[PET-OMat-S (machine-learned potential)] SSn (P4/nmm), started as Cmce (remark: doubtful: it includes the strain energy of another functional's geometry): energy relative to the P4/nmm structure = 0.13 meV/atom